Calculated properties

At the r2SCAN+rVV10, harmonic, at constant volume level, KAgSe<sub>2</sub> (P4/mbm, tetragonal) (element: Ag) shows a C<sub>v</sub> (r2SCAN, harmonic, T = 298 K) of 96.0 J/(mol K).

At the DFT (r2SCAN) level, Ti<sub>6</sub>AgBi<sub>2</sub> (P-62m, hexagonal) shows an energy above hull (E<sub>hull</sub>) of 143 meV/atom, an energy of cohesion of 3.99 eV atom⁻¹, a density of states at the Fermi level of 0.76 per eV per atom, a bare linear specific-heat coefficient γ<sub>b</sub> of 16.11 mJ/(mol K²), a density of 7.78 g/cc and a ΔE<sub>f</sub> with SOC of -0.016 eV atom⁻¹.

According to r2SCAN+rVV10, Ag<sub>2</sub>(NH<sub>3</sub>)<sub>4</sub>SO<sub>4</sub> (P-42<sub>1</sub>c, tetragonal) has a phonon entropy at 50 K of 53 J/(mol K), a phonon entropy at 100 K of 120 J/(mol K), a phonon entropy at 200 K of 235 J/(mol K), a phonon entropy at 298 K of 327 J/(mol K), a phonon entropy at 600 K of 550 J/(mol K) and a phonon entropy at 1000 K of 757 J/(mol K).

According to DFT (r2SCAN), Hf<sub>2</sub>NiAsP (P6<sub>3</sub>/mmc, hexagonal) has an energy above hull (E<sub>hull</sub>) of 7 meV/atom, an energy of cohesion of 5.88 eV atom⁻¹, a density of states at the Fermi level of 0.17 per eV per atom, a bare linear specific-heat coefficient γ<sub>b</sub> of 1.95 mJ/(mol K²), a density of 10.67 g/cc and a ΔE<sub>f</sub> with SOC of -1.148 eV atom⁻¹.

According to DFT (r2SCAN), Ta<sub>2</sub>CoB<sub>2</sub> (Immm, orthorhombic) has an energy above hull (E<sub>hull</sub>) of 29 meV/atom, an energy of cohesion of 7.30 eV atom⁻¹, a density of states at the Fermi level of 0.38 per eV per atom, a bare linear specific-heat coefficient γ<sub>b</sub> of 4.55 mJ/(mol K²), a density of 13.43 g/cc and a ΔE<sub>f</sub> with SOC of -0.695 eV atom⁻¹.

At the DFT (r2SCAN) level, LuFe<sub>6</sub>Ga<sub>6</sub> (Immm, orthorhombic) shows an energy above hull (E<sub>hull</sub>) of 0.0 meV/atom, an energy of cohesion of 4.07 eV atom⁻¹, a density of states at the Fermi level of 0.39 per eV per atom, a bare linear specific-heat coefficient γ<sub>b</sub> of 12.1 mJ/(mol K²) and a density of 8.46 g/cc.

At the DFT (r2SCAN) level, Ca<sub>2</sub>Au<sub>3</sub>In<sub>4</sub> (Pnma, orthorhombic) shows an energy above hull (E<sub>hull</sub>) of 0.0 meV/atom, an energy of cohesion of 3.30 eV atom⁻¹, a density of states at the Fermi level of 0.40 per eV per atom, a bare linear specific-heat coefficient γ<sub>b</sub> of 8.55 mJ/(mol K²), a density of 8.90 g/cc and a ΔE<sub>f</sub> with SOC of -0.642 eV atom⁻¹.

According to DFT (r2SCAN), SrMgIn<sub>3</sub> (I-4m2, tetragonal) has a phonon entropy at 50 K of 38.5 J/(mol K), a phonon entropy at 100 K of 95.0 J/(mol K), a phonon entropy at 200 K of 170.5 J/(mol K), a phonon entropy at 298 K of 218.0 J/(mol K), a phonon entropy at 600 K of 304.0 J/(mol K) and a phonon entropy at 1000 K of 367.0 J/(mol K).

At the DFT (r2SCAN) level, Na<sub>4</sub>PbGe<sub>2</sub>S<sub>6</sub> (C2, monoclinic) shows a heat capacity at constant volume (50 K) of 99 J/(mol K), a heat capacity at constant volume (100 K) of 202 J/(mol K), a heat capacity at constant volume (200 K) of 277 J/(mol K), a heat capacity at constant volume (298 K) of 300 J/(mol K), a heat capacity at constant volume (600 K) of 318 J/(mol K) and a heat capacity at constant volume (1000 K) of 322 J/(mol K).

At the DFT (r2SCAN) level, TbNiGa (Pnma, orthorhombic) shows an energy above hull (E<sub>hull</sub>) of 0.0 meV/atom, a density of states at the Fermi level of 0.59 per eV per atom, a bare linear specific-heat coefficient γ<sub>b</sub> of 4.17 mJ/(mol K²) and a density of 8.95 g/cc.

At the DFT (r2SCAN) level, Li<sub>6</sub>Au<sub>5</sub>Cd (Immm, orthorhombic) shows an energy above hull (E<sub>hull</sub>) of 4 meV/atom, an energy of cohesion of 2.80 eV atom⁻¹, a density of states at the Fermi level of 0.25 per eV per atom, a bare linear specific-heat coefficient γ<sub>b</sub> of 7.1 mJ/(mol K²), a density of 10.42 g/cc and a ΔE<sub>f</sub> with SOC of -0.491 eV atom⁻¹.

At the PBEsol+DMFT level, Al3Ni2 (Immm) shows a γ<sub>el</sub> of 5.280 mJ/(mol K²).

According to DFT (r2SCAN), dissakisite CaLaMgAl<sub>2</sub>Si<sub>3</sub>O<sub>12</sub>(OH) has a phonon entropy at 50 K of 13 J/(mol K), a phonon entropy at 100 K of 59 J/(mol K), a phonon entropy at 200 K of 187 J/(mol K), a phonon entropy at 298 K of 310 J/(mol K), a phonon entropy at 600 K of 603 J/(mol K) and a phonon entropy at 1000 K of 856 J/(mol K).

According to PBEsol+DMFT, CaRuN (P42/mmc) has a γ<sub>el</sub> of 4.740 mJ/(mol K²).

At the DFT (r2SCAN) level, TaCrP (Pnma, orthorhombic) shows an energy above hull (E<sub>hull</sub>) of 0.0 meV/atom, an energy of cohesion of 5.63 eV atom⁻¹, a density of states at the Fermi level of 0.38 per eV per atom, a bare linear specific-heat coefficient γ<sub>b</sub> of 2.67 mJ/(mol K²), a density of 10.86 g/cc and a ΔE<sub>f</sub> with SOC of -0.689 eV atom⁻¹.

At the DFT (r2SCAN) level, ZrCuSi (P4/nmm, tetragonal) shows an energy above hull (E<sub>hull</sub>) of 0.0 meV/atom, an energy of cohesion of 5.46 eV atom⁻¹, a density of states at the Fermi level of 0.36 per eV per atom, a bare linear specific-heat coefficient γ<sub>b</sub> of 2.52 mJ/(mol K²) and a density of 6.50 g/cc.